Formula  Space group  Method  Result
Ca2Ir2InGa3  Cm  r2SCAN meta-GGA  energy above the ground-state hull 41 meV per atom; cohesive energy per atom 4.29 eV atom⁻¹; electronic DOS g(E_F) 0.49 per eV per atom; unenhanced Sommerfeld coefficient γ 9.20 mJ/(mol K²); crystallographic density D_x 8.17 g cm⁻³; formation energy with SOC -0.615 eV atom⁻¹
Ba₂AgGe₂Si  Fmmm, no. 69  r2SCAN meta-GGA  energy above the ground-state hull 5 meV per atom; cohesive energy per atom 3.81 eV atom⁻¹; electronic DOS g(E_F) 0.15 per eV per atom; unenhanced Sommerfeld coefficient γ 2.10 mJ/(mol K²); crystallographic density D_x 5.57 g cm⁻³
Cr4RhPd  F-43m  r2SCAN meta-GGA  energy above the ground-state hull 327 meV per atom; cohesive energy per atom 3.69 eV atom⁻¹; electronic DOS g(E_F) 0.81 per eV per atom; unenhanced Sommerfeld coefficient γ 11.52 mJ/(mol K²); crystallographic density D_x 8.48 g cm⁻³
PuRhH₅  Immm, no. 71  r2SCAN meta-GGA  energy above the ground-state hull 0.0 meV per atom; cohesive energy per atom 3.35 eV atom⁻¹; electronic DOS g(E_F) 0.31 per eV per atom; unenhanced Sommerfeld coefficient γ 5.18 mJ/(mol K²); crystallographic density D_x 9.23 g cm⁻³; formation energy with SOC -0.426 eV atom⁻¹